According to DFT-r2SCAN, half-Heusler ZrRhSb (T = 600 K) has a lattice thermal conductivity κL of 9.4 W/m·K, a κ_lat without phonon-isotope scattering of 9.6 W/m·K, a lattice thermal conductivity at a grain size of 100 nm of 6.7 W/m·K, a thermal diffusivity due to phonons of 4.8 mm²/s, a CV per unit volume of 1.96 MJ/(m³ K) and a heat-capacity-weighted relative anharmonic linewidth (% of phonon frequency) of 0.72. At the r2SCAN+rVV10 level, chalcopyrite ZnSnAs2 (I-42d) (at 300 K) shows a phononic part of the thermal conductivity for heat flow along the crystallographic a axis of 18 W/m·K, a lattice thermal conductivity along [010] of 18 W/m·K and a κL,c of 18 W/m·K. Experimentally, it has a thermal conductivity of 15 W/(m K) (chalcopyrite, 300 K). According to DFT-r2SCAN, yttrium oxyfluoride (P2_1/c) (T = 300 K) has a lattice thermal conductivity κL of 7.4 W/m·K, a κ_lat without phonon-isotope scattering of 7.4 W/m·K, a lattice thermal conductivity at a grain size of 100 nm of 5.6 W/m·K, a thermal diffusivity due to phonons of 3.0 mm²/s, a CV per unit volume of 2.42 MJ/(m³ K) and a heat-capacity-weighted relative anharmonic linewidth (% of phonon frequency) of 1.8. At the DFT-r2SCAN level, CaZnP (C2/m) (at 600 K) shows a lattice thermal conductivity κL of 2.5 W/m·K, a κ_lat without phonon-isotope scattering of 2.5 W/m·K, a lattice thermal conductivity at a grain size of 100 nm of 2.0 W/m·K, a thermal diffusivity due to phonons of 1.3 mm²/s, a CV per unit volume of 1.93 MJ/(m³ K) and a heat-capacity-weighted relative anharmonic linewidth (% of phonon frequency) of 4.0. According to r2SCAN+rVV10, Sr2MgBiSb (Cmc21) (at 300 K) has a lattice thermal conductivity κL of 1.6 W/m·K, a κ_lat without phonon-isotope scattering of 1.6 W/m·K, a lattice thermal conductivity at a grain size of 100 nm of 1.1 W/m·K, a thermal diffusivity due to phonons of 1.3 mm²/s, a CV per unit volume of 1.17 MJ/(m³ K) and a heat-capacity-weighted relative anharmonic linewidth (% of phonon frequency) of 1.9. At the DFT-r2SCAN level, Ba3HfSn2O9 (P-3m1) (T = 600 K) shows a lattice thermal conductivity κL of 3.7 W/m·K, a κ_lat without phonon-isotope scattering of 3.7 W/m·K, a lattice thermal conductivity at a grain size of 100 nm of 3.0 W/m·K, a thermal diffusivity due to phonons of 1.3 mm²/s, a CV per unit volume of 2.75 MJ/(m³ K) and a heat-capacity-weighted relative anharmonic linewidth (% of phonon frequency) of 4.5. According to r2SCAN+U, Ba3FeRu2O9 (P6_3/mmc) (T = 600 K) (remark: metallic, and in good metals electrons carry most of the heat; the lattice part leaves out scattering by electrons, so may be too high) has a phononic part of the thermal conductivity for heat flow along the crystallographic a axis of 2.0 W/m·K, a lattice thermal conductivity along [010] of 2.0 W/m·K and a κL,c of 2.0 W/m·K. According to DFT-r2SCAN, CaSF (Cmce) (T = 600 K) has a phononic part of the thermal conductivity for heat flow along the crystallographic a axis of 1.5 W/m·K, a lattice thermal conductivity along [010] of 2.2 W/m·K and a κL,c of 2.2 W/m·K. At the r2SCAN+U level, Sr2CoO2Cl2 (I4/mmm) (at 600 K) shows a phononic part of the thermal conductivity for heat flow along the crystallographic a axis of 2.6 W/m·K, a lattice thermal conductivity along [010] of 2.6 W/m·K and a κL,c of 0.61 W/m·K. According to r2SCAN+U, PrMnGeO5 (P-1) (at 300 K) has a phononic part of the thermal conductivity for heat flow along the crystallographic a axis of 4.7 W/m·K, a lattice thermal conductivity along [010] of 5.2 W/m·K and a κL,c of 5.5 W/m·K. According to r2SCAN+rVV10, FeNbS5 (P2_1/m) (T = 300 K) (remark: metallic, and in good metals electrons carry most of the heat; the lattice part leaves out scattering by electrons, so may be too high) has a lattice thermal conductivity κL of 4.9 W/m·K, a κ_lat without phonon-isotope scattering of 5.0 W/m·K, a lattice thermal conductivity at a grain size of 100 nm of 3.5 W/m·K, a thermal diffusivity due to phonons of 2.6 mm²/s, a CV per unit volume of 1.93 MJ/(m³ K) and a heat-capacity-weighted relative anharmonic linewidth (% of phonon frequency) of 1.7. At the DFT-r2SCAN level, CaSn2O5 (Cmcm) (T = 600 K) shows a lattice thermal conductivity κL of 2.5 W/m·K, a κ_lat without phonon-isotope scattering of 2.5 W/m·K, a lattice thermal conductivity at a grain size of 100 nm of 2.1 W/m·K, a thermal diffusivity due to phonons of 0.92 mm²/s, a CV per unit volume of 2.70 MJ/(m³ K) and a heat-capacity-weighted relative anharmonic linewidth (% of phonon frequency) of 7.8. At the DFT-r2SCAN level, AgCrSnSe2S2 (Imm2) (T = 600 K) shows a phononic part of the thermal conductivity for heat flow along the crystallographic a axis of 1.2 W/m·K, a lattice thermal conductivity along [010] of 1.4 W/m·K and a κL,c of 1.2 W/m·K. According to DFT-r2SCAN, In4Sn3O12 (P1) (at 300 K) has a phononic part of the thermal conductivity for heat flow along the crystallographic a axis of 3.3 W/m·K, a lattice thermal conductivity along [010] of 3.2 W/m·K and a κL,c of 3.3 W/m·K. At the DFT-r2SCAN level, AgPt2Se3 (P-3m1) (T = 600 K) shows a lattice thermal conductivity κL of 0.98 W/m·K, a κ_lat without phonon-isotope scattering of 0.99 W/m·K, a lattice thermal conductivity at a grain size of 100 nm of 0.86 W/m·K, a thermal diffusivity due to phonons of 0.50 mm²/s, a CV per unit volume of 1.96 MJ/(m³ K) and a heat-capacity-weighted relative anharmonic linewidth (% of phonon frequency) of 3.8. At the DFT-r2SCAN level, Ge3O4 (P4_2/mbc) (T = 600 K) shows a lattice thermal conductivity κL of 4.7 W/m·K, a κ_lat without phonon-isotope scattering of 4.7 W/m·K, a lattice thermal conductivity at a grain size of 100 nm of 3.4 W/m·K, a thermal diffusivity due to phonons of 1.6 mm²/s, a CV per unit volume of 2.96 MJ/(m³ K) and a heat-capacity-weighted relative anharmonic linewidth (% of phonon frequency) of 4.3.